Computed values

Formula; Symmetry; Theory; Result
KScUSe₅; Cmcm; r²SCAN+rVV10; abs(m_spin) on U (SOC) 1.85 Bohr magnetons
Fe₃Co₄Pt; P4/mmm; DFT-r2SCAN; "abs(m_spin) on Co (SOC) 1.96 Bohr magnetons; abs(m_spin) on Pt (SOC) 0.41 Bohr magnetons; total spin moment M_spin with spin–orbit coupling (SOC) 16.52 μB per formula unit"
Na₂MnNpCl₈; P2/m; r²SCAN+U+rVV10; "abs(m_spin) on Mn (SOC) 4.40 Bohr magnetons; abs(m_spin) on Np (SOC) 2.72 Bohr magnetons; total spin moment M_spin with spin–orbit coupling (SOC) 7.87 μB per formula unit"
TiTa2Be9; R-3m; DFT-r2SCAN; abs(m_spin) on Ti (SOC) 0.24 Bohr magnetons